Within r2SCAN+rVV10, SrLaCuTe2Se [Cmcm] is found to have a mean atoms-in-molecules (AIM) charge on Sr of 1.51 e, a mean atoms-in-molecules (AIM) charge on La of 1.73 e, a mean atoms-in-molecules (AIM) charge on Cu of 0.20 e, a mean atoms-in-molecules (AIM) charge on Te of -1.11 e and a mean atoms-in-molecules (AIM) charge on Se of -1.21 e. Within DFT (r2SCAN), YPd2B2C [I4/mmm] is found to have a shortest B–C bond length of 1.47 Å, a shortest Pd–B bond length of 2.24 Å and a shortest Y–C bond length of 2.65 Å. Within perturbation theory (r2SCAN), ordered GaSb0.8P0.2 [I-4] (temperature: 900, bands: hse06, carriers: electrons, doping: 19) is found to have a high-frequency dielectric constant used as input to AMSET of 14.2. In4Ga2P5As [P3m1] was studied in DFT (r2SCAN), where its formation energy per atom equals -0.37 eV/atom. Within r2SCAN+U, Mg7NiSi4O16 [P-1] (300 K) is found to have a median speed of heat-carrying phonons along the highest-κ direction of 3.5 km/s and a τ_median of heat carriers along the axis of largest κ of 6.7 ps. Within HSE06 + SOC, electron carriers in SrZnF4 [I4_1/a] is found to have a thermoelectric power at 900 K and a carrier density of 1e+18 cm⁻³ of -560 uV/K, a thermoelectric power at 900 K and a carrier density of 1e+19 cm⁻³ of -363 uV/K and a thermoelectric power at 900 K and a carrier density of 1e+20 cm⁻³ of -177 uV/K. The (001) facet of TiCoP [Pnma] (13.5 Å thick film) was studied in DFT-LDA, where its electronic DOS in a window of about ±0.2 eV centered on the Fermi energy equals 0.699 states/eV per atom. TlPuO2(CO3) [P63/mmc] was studied in DFT (r2SCAN), where its ΔE_hull equals 0.0 meV/atom, its cohesion energy equals 5.56 eV/atom, its crystallographic density D_x equals 7.48 g/cc and its DFT+SOC formation energy equals -2.154 eV/atom.